DFT results

Formula	Space group	Method	Result
monoclinic SmLaSiO5	C2/m	DFT-r2SCAN	conventional cell volume 441.3 Å³; number of formula units Z 4; volume per atom 13.79 Å³
FePt2Pd6	C2/m	DFT-PBEsol	conventional cell volume 259.0 Å³; number of atoms in the cell 18